Computed values

| compound | method | optical depth of the first electron [eV] | binding energy [eV] |
|---|---|---|---|
| three-coordinate fluorine with a neighboring aluminum atom in polar-phase HfO₂ at a relative chemical potential Δμ(O) of −2.8 eV | HSE06 | 1.54 | 0.584 |